{"compound": "Ca(N3)2·2H2O", "space_group": "P21/c", "method": "HSE06", "computed monolayer band gap [eV]": 4.98}
{"compound": "CdC10N2H8I2", "space_group": "Cmmm", "method": "HSE06", "computed monolayer band gap [eV]": 1.93}
{"compound": "ZrTeSe4", "space_group": "C2/m", "method": "HSE06", "computed monolayer band gap [eV]": 1.42}
{"compound": "ordered Mg0.75Zn0.25Cl2", "space_group": "R-3m", "method": "HSE06", "computed monolayer band gap [eV]": 6.31}
{"compound": "In3TeSe3", "space_group": "R-3", "method": "HSE06", "computed monolayer band gap [eV]": 0.07}
{"compound": "C4H5AgN4O3", "space_group": "P21", "method": "r2SCAN+rVV10", "computed monolayer band gap [eV]": 0.94, "computed minimum direct band gap of the monolayer [eV]": 1.00}
{"compound": "InGaS3", "space_group": "Cmc21", "method": "HSE06", "computed monolayer band gap [eV]": 3.15}
{"compound": "AlGeTe", "space_group": "R-3m", "method": "HSE06", "computed monolayer band gap [eV]": 1.80}
{"compound": "Bi2NiF8", "space_group": "C2/m", "method": "HSE06", "computed monolayer band gap [eV]": 5.57}
{"compound": "Ge2Sb2Se5", "space_group": "P-3m1", "method": "r2SCAN+rVV10", "computed monolayer band gap [eV]": 0.72, "computed minimum direct band gap of the monolayer [eV]": 0.76, "computed energy gap of an isolated layer including spin–orbit effects [eV]": 0.64}
{"compound": "indium(II) telluride", "space_group": "R3m", "method": "r2SCAN+rVV10", "computed monolayer band gap [eV]": 1.97, "computed minimum direct band gap of the monolayer [eV]": 2.08, "computed energy gap of an isolated layer including spin–orbit effects [eV]": 1.81}